r²SCAN gives the 119Sn Mössbauer spectrum of Ni7SnP2 [I4/mmm] an isomer shift against CaSnO3 or SnO2 (Sn) of 1.29 mm/s, a quadrupole splitting (Sn) of 0.08 mm/s, a field gradient Vzz (Sn) of -1.00 ×10²¹ V/m² and a field gradient's asymmetry (Sn) of 0.00.
r2SCAN+rVV10 gives the 119Sn nuclear gamma resonance (NGR) spectrum of AsCaSn [P4/nmm] an isomer shift against CaSnO3 or SnO2 (Sn) of 2.30 mm/s, a quadrupole splitting (Sn) of 1.08 mm/s, a field gradient Vzz (Sn) of -13.1 ×10²¹ V/m² and a field gradient's asymmetry (Sn) of 0.00.
r2SCAN+rVV10 predicts that the 119Sn Mössbauer spectrum of Ca3SnBr8 [R-3m] has an isomer shift against CaSnO3 or SnO2 (Sn) of 4.26 mm/s, a quadrupole splitting (Sn) of -0.20 mm/s, a field gradient Vzz (Sn) of 2.44 ×10²¹ V/m² and a field gradient's asymmetry (Sn) of 0.00.
r²SCAN gives the 119Sn nuclear gamma resonance (NGR) spectrum of O12SnTaV3 [R3c] an isomer shift against CaSnO3 or SnO2 (Sn) of -0.16 mm/s, a quadrupole splitting (Sn) of -0.05 mm/s, a field gradient Vzz (Sn) of 0.62 ×10²¹ V/m² and a field gradient's asymmetry (Sn) of 0.00.
r²SCAN predicts that the 119Sn nuclear gamma resonance (NGR) spectrum of InLa2Pd4Sn [P-3m1] has an isomer shift against CaSnO3 or SnO2 (Sn) of 1.69 mm/s, a quadrupole splitting (Sn) of -0.60 mm/s, a field gradient Vzz (Sn) of 7.30 ×10²¹ V/m² and a field gradient's asymmetry (Sn) of 0.00.
r²SCAN gives the 119Sn Mössbauer spectrum of Rh2HfSn [I4/mmm] an isomer shift against CaSnO3 or SnO2 (Sn) of 1.34 mm/s, a quadrupole splitting (Sn) of -0.26 mm/s, a field gradient Vzz (Sn) of 3.13 ×10²¹ V/m² and a field gradient's asymmetry (Sn) of 0.00.
r²SCAN predicts that the 119Sn Mössbauer spectrum of TlSn2SbO8 [Cmmm] has an isomer shift against CaSnO3 or SnO2 (Sn) of 0.07 mm/s, a quadrupole splitting (Sn) of -0.60 mm/s, a field gradient Vzz (Sn) of 6.97 ×10²¹ V/m² and a field gradient's asymmetry (Sn) of 0.48.
r²SCAN predicts that the 119Sn nuclear gamma resonance (NGR) spectrum of SnYb [P4/mmm] has an isomer shift against CaSnO3 or SnO2 (Sn) of 2.10 mm/s, a quadrupole splitting (Sn) of 1.81 mm/s, a field gradient Vzz (Sn) of -21.8 ×10²¹ V/m² and a field gradient's asymmetry (Sn) of 0.00.